First-principles data

compound & space group & case & theory & result \\
\hline
Co-Pt compound CoPt & Cmcm & (010) surface & r2SCAN & specific surface energy 1.70 J/m² \\
CdPO2F & P21/m & - & HSE06+BSE & binding energy of the lowest Q = 0 exciton 0.624 eV; spectral position of the lowest-energy bright exciton 2.391 eV \\
CaNiGe$_2$O$_6$ & C2/c & - & HSE06 & calculated minimum vertical gap between the valence and conduction bands 4.41 eV; volumetric mass density 4.76 g/cm^3; energy relative to competing phases 4 meV/atom \\
HfZrGe2O8 & P-42m & - & PBEsol & ΔE$_f$ -2.45 eV/atom \\
Te$_3$Se$_4$ & C2/m & at 6 GPa & rev-vdW-DF2 & calculated band gap 0.00 eV \\
lithium strontium zinc germanide (Li$_2$SrZn$_2$Ge$_2$) & R-3m & - & r2SCAN & cell volume per atom 19.4 Å^3/atom \\
tantalum cobalt phosphide (Ta$_2$CoP) & Amm2 & - & r2SCAN & N(E$_F$) 0.80 per eV per atom \\
TaFe2Al5 & I4/mmm & - & r2SCAN & reflectivity at 450 nm 50 %; reflectivity at 550 nm 52 %; reflectivity at 633 nm 53 %; reflectivity at 650 nm 52 % \\
C$_2$H$_{20}$GaNO$_{14}$S$_2$ & P2$_1$ & - & r2SCAN+rVV10 & nearest-neighbour H–O distance 0.99 Å; nearest-neighbour N–H distance 1.03 Å; nearest-neighbour H–C distance 1.08 Å; nearest-neighbour O–S distance 1.47 Å; nearest-neighbour Ga–O distance 1.95 Å \\
thallium thulium sulfide (TlTmS$_2$) & R-3m & at 300 K & r2SCAN+rVV10 & 50% quantile of the κ$_L$-weighted phonon frequency distribution for a 100 nm grain size 84 cm^-1; 90% quantile of the κ$_L$-weighted phonon frequency distribution for a 100 nm grain size 198 cm^-1 \\
potassium titanium chloride (K$_3$TiCl$_6$) & P2$_1$/c & - & r2SCAN+U+rVV10 & ΔE$_f$ -2.16 eV/atom \\
Pd-Au-Al compound Pd$_4$AuAl & C2/m & - & r2SCAN & absorptive part ε$_2$ of the interband dielectric function averaged from 800 to 2500 nm 34 \\